Crystal & Space group & Method & Result \\
\hline
hexagonal Lu₃Ni₈Al & P6₃/mmc, no. 194 & DFT-PBE & conventional cell volume (24 atoms) 340.6 Å³ \\
rhombohedral Zr₃Se₂S & R32, no. 155 & DFT-PBEsol & conventional cell volume (hexagonal axes) 336.8 Å³; number of atoms in the cell 18 \\
Sn & Ia-3 & DFT-PBE & conventional cell volume (16 atoms) 528.0 Å³ \\
monoclinic InGaAlSb₂As & Pm, no. 6 & PET-OMat-S+D3(BJ) (machine-learned potential) & conventional cell volume 345.1 Å³; number of atoms in the cell 12 \\
LiNbO2 & P63/mmc & vdW-DF3-opt2 & conventional cell volume (Z = 2) 76.00 Å³ \\
orthorhombic GaAlNAs & Pmn2₁, no. 31 & r2SCAN+D4 & conventional cell volume 123.4 Å³; number of atoms in the cell 8 \\
tetragonal Na₂SrNp₂O₇ & I4/mmm, no. 139 & DFT-r2SCAN & conventional cell volume 369.1 Å³; number of atoms in the cell 24; volume per atom 15.38 Å³ \\
cubic Co₂NbIn & Fm3̄m, no. 225 & DFT-r2SCAN & conventional cell volume (Z = 4) 231.5 Å³ \\
rhombohedral RbLuSe₂ & R3̄m, no. 166 & r2SCAN+rVV10 & conventional cell volume (hexagonal axes) 346.6 Å³; number of formula units Z 3 \\
monoclinic WMoS₄ & C2/m, no. 12 & MACE-MPA-0+D3(BJ) (machine-learned potential) & conventional cell volume 431.2 Å³; number of formula units Z 4 \\
rhombohedral Al₄BAs₅ & R3m, no. 160 & DFT-PBE & conventional cell volume (hexagonal axes, 30 atoms) 658.4 Å³ \\
orthorhombic lithium copper vanadate (LiCuVO₄) & Imma, no. 74 & DFT (LDA) & conventional cell volume 268.5 Å³; number of formula units Z 4 \\
trigonal Cu₁₅Fe₃Sc₁₅GaAlTiO₃₈N & P3, no. 143 & r2SCAN+U & conventional cell volume (75 atoms) 915.0 Å³ \\
tetragonal RbKPbBr₄ & I4mm, no. 107 & r2SCAN+rVV10 & conventional cell volume 575.3 Å³; number of formula units Z 2 \\
hexagonal TaPbSe₂ & P6̄m2, no. 187 & DFT-PBE & conventional cell volume (Z = 1) 99.84 Å³ \\
rhombohedral SnGe₂C & R3m, no. 160 & DFT-HSE06 & conventional cell volume (hexagonal axes, Z = 3) 231.1 Å³ \\
tetragonal CaRhZnGe₂ & I4̄m2, no. 119 & DFT-r2SCAN & conventional cell volume 181.5 Å³; number of atoms in the cell 10 \\
cubic Cd₃Al₂F₁₂ & Ia3̄d, no. 230 & r2SCAN+rVV10 & conventional cell volume (Z = 8) 1629 Å³ \\
hexagonal La₂Pt₈NiPd & P6/mmm, no. 191 & DFT-PBEsol & conventional cell volume 426.7 Å³; number of formula units Z 2 \\
orthorhombic NbMo & Imma, no. 74 & r2SCAN+SOC & conventional cell volume (8 atoms) 133.8 Å³ \\
rhombohedral TiCr₃O₆ & R3, no. 146 & MACE-MPA-0 (machine-learned potential) & conventional cell volume (hexagonal axes) 320.4 Å³; number of formula units Z 3 \\
cubic CsLiPb₂ & Fd3̄m, no. 227 & DFT-PBE & conventional cell volume 2607 Å³; number of formula units Z 16; volume per atom 40.74 Å³ \\
triclinic Li₅Fe₂(CO₃)₂(PO₄)₂ & P1, no. 1 & r2SCAN+U & conventional cell volume 263.5 Å³; number of formula units Z 1; volume per atom 10.54 Å³ \\
orthorhombic Cu₂In & Cmcm, no. 63 & DFT (LDA) & conventional cell volume 170.8 Å³; number of formula units Z 4 \\